Simulation summary

Crystal & Symmetry & Method & Result \\
\hline
LaCo2 & R3m & DFT (r2SCAN) & unit cell volume (hexagonal axes, 18 atoms) 301.5 Å³ \\
tetragonal Al2Ti3W & P4/mmm & DFT (LDA) & cell volume 92.05 Å³; number of atoms in the cell 6; volume per atom 15.34 Å³ \\
hexagonal AgZn5 & P-62m & DFT (PBEsol) & volume of the conventional unit cell 85.62 Å³; number of atoms in the cell 6; volume per atom 14.27 Å³ \\
orthorhombic CN2Zr4 & Imma & DFT (PBEsol) & unit-cell volume 389.0 Å³; number of atoms in the cell 28 \\
rocksalt ClLi & - & WC & conventional cell volume 130.9 Å³; number of atoms in the cell 8 \\
tetragonal Al8CoSc2 & P4/mmm & DFT (LDA) & conventional cell volume 173.6 Å³; number of atoms in the cell 11 \\
orthorhombic AlIn2P3 & Cmc21 & PET-OMAD-S (machine-learned potential) & conventional cell volume (Z = 4) 566.1 Å³ \\
CsCl-type AlTb & - & DFT (r2SCAN) & conventional cell volume (Z = 1) 46.76 Å³; volume per atom 23.38 Å³ \\
β′-NbRu & - & DFT (r2SCAN) & volume of the conventional unit cell (Z = 1) 31.55 Å³ \\
orthorhombic Ge2MoSn & Pmc21 & DFT (r2SCAN) & unit cell volume (Z = 2) 164.2 Å³ \\
hexagonal ordered CsAgSe0.5Te0.5 & P-6m2 & SCAN+rVV10 & unit-cell volume 204.3 Å³; number of atoms in the cell 6; volume per atom 34.05 Å³ \\
monoclinic CsNa2SSe3Ta & Cm & hybrid DFT (HSE06) & volume of the conventional unit cell (16 atoms) 525.1 Å³ \\
CaAlSi & I41md & DFT (r2SCAN) & unit cell volume (12 atoms) 264.0 Å³ \\
tetragonal NaS8Y5 & I-4 & DFT (r2SCAN) & conventional cell volume (Z = 2) 582.7 Å³ \\
cubic CsO6Te2 & Fd-3m & DFT (r2SCAN) & cell volume 1140 Å³; number of atoms in the cell 72; volume per atom 15.83 Å³ \\
monoclinic I3P12Y & P21/m & r2SCAN+rVV10 & volume of the conventional unit cell (64 atoms) 1553 Å³ \\
triclinic Cu6NiRh2 & P-1 & DFT (r2SCAN) & conventional cell volume (9 atoms) 107.5 Å³ \\
hexagonal BaZn2 & P6/mmm & DFT (PBEsol) & volume of the conventional unit cell (Z = 1) 80.23 Å³; volume per atom 26.74 Å³ \\
MnFeNi2 & I-4m2 & DFT (PBE) & cell volume V 94.45 Å³; number of formula units Z 2; volume per atom 11.81 Å³ \\
tetragonal AgCuHgSe4Si & I-4 & HSEsol & unit cell volume 374.1 Å³; number of atoms in the cell 16 \\
cubic perovskite AlBiO3 & Pm-3m & DFT (PBEsol) & cell volume (5 atoms) 52.88 Å³ \\
TaWMoC2 & R3m & PET-OMat-S (machine-learned potential) & unit cell volume (hexagonal axes, Z = 3) 182.2 Å³ \\
Cs2UBr6 & I4/mmm & r2SCAN+rVV10 & cell volume 664.9 Å³; number of formula units Z 2 \\
cubic GeMg4O8Si & F-43m & DFT (r2SCAN) & unit cell volume 542.8 Å³; number of formula units Z 4; volume per atom 9.694 Å³ \\